Calculated properties

Task: estimate the r²SCAN result for ordered Ge0.125Si0.875C in P3m1.
Answer: magnetic moment per atom 0.00 μB per atom

Task: estimate the GW (G0W0@HSE06) result for ZnSiO3 in Amm2.
Answer: theoretical lowest direct bandgap 6.212 eV

Q: What does HSE give for P7Rb3S25Ti3 in P63?
A: The theoretical direct band gap is 2.30 eV and the theoretical electronic band gap Eg with SOC included is 2.30 eV.

Task: estimate the r²SCAN result for Ag7Al2Ga2 in Imm2.
Answer: imaginary part of the interband dielectric function at 3 eV 12 and imaginary part of the interband dielectric function at 5 eV 3.4